Simulation summary

Compound & Symmetry & Theory & Remark & top zone-centre optical mode [cm⁻¹] \\
\hline
HfTa(PO4)3 & R3c & DFT-r2SCAN & without LO-TO splitting & 1297 \\